Simulation summary

Q: What does GFN1-xTB (tight binding) give for ordered In₀.₇₅Ga₀.₂₅N (space group Cm, monoclinic)?
A: The volume of the unit cell is 515.3 Å³, the number of atoms in the cell is 32 and the volume per atom is 16.10 Å³.

Q: What does PET-OMat-S (machine-learned potential) give for Rh₃W (space group Pm3̄m, cubic)?
A: The volume of the unit cell (Z = 1) is 57.51 Å³ and the volume per atom is 14.38 Å³.

Task: estimate the DFT-r2SCAN result for SrRuO3 (space group C2/c).
Answer: volume of the unit cell 749.4 Å³ and number of formula units Z 12

Task: estimate the PET-MAD-S 1.6 (machine-learned potential) result for CuLaAsCl (space group R3m, rhombohedral).
Answer: volume of the unit cell (hexagonal axes, Z = 3) 399.8 Å³

Task: estimate the r²SCAN+D3(BJ) result for NaO₂Cl (space group C2/c, monoclinic).
Answer: volume of the unit cell (Z = 4) 228.4 Å³ and volume per atom 14.27 Å³

Task: estimate the MACE-MPA-0 (machine-learned potential) result for ordered Mg₀.₁₂₅Zn₀.₈₇₅O (space group Pm, monoclinic).
Answer: volume of the unit cell (16 atoms) 198.3 Å³

Task: estimate the DFT-PBE result for 2-manganese tetraphosphide.
Answer: volume of the unit cell (Z = 2) 146.6 Å³ and volume per atom 14.66 Å³

Q: What does r²SCAN+U give for ZnFe2(SeO3)4 (space group Pc)?
A: The volume of the unit cell is 533.9 Å³ and the number of formula units Z is 2.

Task: estimate the r²SCAN+rVV10 result for BiCr₂AgBr₈ (space group I422, tetragonal) (remark: not the ground state).
Answer: volume of the unit cell (Z = 2) 657.0 Å³

Task: estimate the PET-OMat-S (machine-learned potential) result for RhCuAl2 (space group P4mm).
Answer: volume of the unit cell 56.01 Å³ and number of atoms in the cell 4

Task: estimate the DFT-r2SCAN result for ZrN (zirconium(III) nitride) (space group P6₃/mmc, hexagonal).
Answer: volume of the unit cell 96.64 Å³, number of formula units Z 4 and volume per atom 12.08 Å³

Task: estimate the r²SCAN+rVV10 result for SnPb₃Se₄ (space group P4/mmm, tetragonal).
Answer: volume of the unit cell 227.5 Å³ and number of atoms in the cell 8

Q: What does DFT-r2SCAN give for MgGeTi₂O₆ (space group R3, rhombohedral)?
A: The volume of the unit cell (hexagonal axes, 30 atoms) is 329.1 Å³.

Q: What does DFT-PBE give for VCs₃Se₄ (space group P2₁/m, monoclinic)?
A: The volume of the unit cell is 679.5 Å³ and the number of atoms in the cell is 16.

Q: What does PET-OMat-S (machine-learned potential) give for Mo₂NbSi₃C₆ (space group P3m1, trigonal)?
A: The volume of the unit cell is 142.3 Å³, the number of atoms in the cell is 12 and the volume per atom is 11.85 Å³.

Task: estimate the r²SCAN+rVV10 result for Rb3InAs2 (space group Ibam).
Answer: volume of the unit cell 864.5 Å³, number of atoms in the cell 24 and volume per atom 36.02 Å³

Task: estimate the DFT-HSE06 result for L12 MgAg₃ (space group Pm3̄m, cubic).
Answer: volume of the unit cell 71.60 Å³, number of atoms in the cell 4 and volume per atom 17.90 Å³

Q: What does vdW-DF-cx give for LiPd₂Ca₂ (space group Immm, orthorhombic)?
A: The volume of the unit cell is 209.5 Å³ and the number of atoms in the cell is 10.

Task: estimate the DFT-PBEsol result for SnSTe (space group F4̄3m, cubic).
Answer: volume of the unit cell (Z = 16) 1341 Å³

Task: estimate the MS2 result for Ga₂Y (space group P6/mmm, hexagonal).
Answer: volume of the unit cell (3 atoms) 61.56 Å³ and volume per atom 20.52 Å³

Task: estimate the DFT-PBEsol result for TlBa₂IO₆ (space group R3̄, rhombohedral).
Answer: volume of the unit cell (hexagonal axes, Z = 3) 505.0 Å³

Q: What does r²SCAN+rVV10 give for BeRb₂Cs₂Sb₂ (space group R3̄m, rhombohedral)?
A: The volume of the unit cell (hexagonal axes) is 984.7 Å³ and the number of atoms in the cell is 21.

Q: What does SevenNet-l3i5 (machine-learned potential) give for SrIr2In2 (space group I4/mmm)?
A: The volume of the unit cell (10 atoms) is 232.8 Å³.

Q: What does DFT-PBE give for NiMo₆Se₈ (space group R3̄, rhombohedral)?
A: The volume of the unit cell (hexagonal axes) is 903.7 Å³, the number of atoms in the cell is 45 and the volume per atom is 20.08 Å³.